Simulation summary

tetragonal CdAs2 (space group #98), 3d5/2 core orbital of arsenic
functional: hybrid DFT (HSE06)
BE relative to the VBM: 40.10 eV

rhombohedral Bi3SbTe6 (space group #166), 3d core orbital of antimony, reference: antimony, in space group 166
functional: DFT (r2SCAN)
BE relative to the VBM: 528.54 eV
chemical shift of the core level: 0.34 eV
initial-state BE shift: 0.05 eV
BE shift due to core-hole screening: 0.30 eV

orthorhombic Al2O3 (space group #60), 2p core orbital of aluminum, reference: aluminium, in space group 225
functional: DFT (r2SCAN)
BE relative to the VBM: 72.07 eV
chemical shift of the core level: -0.63 eV
initial-state BE shift: -3.05 eV
BE shift due to core-hole screening: 2.42 eV

CuAu-ordered GaInP2, 2p3/2 core orbital of phosphorus
functional: hybrid DFT (HSE06)
BE relative to the VBM: 127.89 eV

hexagonal MnSe (space group #186), 2p3/2 core orbital of manganese
functional: hybrid DFT (HSE06)
BE relative to the VBM: 637.88 eV

Zr3SnO8 (space group P-43m), Zr 3d core level, reference: zirconium, in space group 194
functional: DFT (r2SCAN)
BE relative to the VBM: 179.66 eV
chemical shift of the core level: 0.86 eV
initial-state BE shift: -1.17 eV
BE shift due to core-hole screening: 2.03 eV

thortveitite-type In2Si2O7, 1s core orbital of oxygen, reference: IrO2, in space group 136
functional: DFT (r2SCAN)
BE relative to the VBM: 528.69 eV
chemical shift of the core level: -1.31 eV
initial-state BE shift: -3.72 eV
BE shift due to core-hole screening: 2.41 eV

cubic Sc3YO6 (space group #206), 2p3/2 core orbital of scandium
functional: hybrid DFT (HSE06)
BE relative to the VBM: 397.87 eV

α-B2O3 (space group P3121), B 1s core level
functional: hybrid DFT (HSE06)
BE relative to the VBM: 188.31 eV

monoclinic BiS2 (space group #12), 4f7/2 core orbital of bismuth
functional: hybrid DFT (HSE06)
BE relative to the VBM: 156.23 eV

cubic Ga4SbAs3 (space group #215), 2p core orbital of gallium, reference: gallium, in space group 64
functional: DFT (r2SCAN)
BE relative to the VBM: 1116.75 eV
chemical shift of the core level: 0.35 eV
initial-state BE shift: -0.15 eV
BE shift due to core-hole screening: 0.50 eV

cubic TaAg3S4 (space group #215), 3d5/2 core orbital of silver
functional: hybrid DFT (HSE06)
BE relative to the VBM: 365.50 eV